Simulation summary

We ran DFT-r2SCAN on gallium impurity on the Si site at a graded Si(001)/SiO2 interface (0.42×10¹⁴ per cm²) (remark: an idealized interface; this method failed its lab check) and found that its energy of segregation from the silicon interior to the interface is -0.09 eV.
We ran DFT-r2SCAN on (0001)-oriented Y3Ge5 contact on (111)-oriented germanium, with silicon substituted for germanium at the interface (1.2×10¹⁴ per cm²) (remark: an idealized interface; this method failed its lab check) and found that its energy of segregation from the germanium interior to the interface is -0.01 eV, its segregation energy from bulk Y3Ge5 is -0.02 eV and its energy to move the dopant from the germanium interior to the Y3Ge5 interior is 0.00 eV.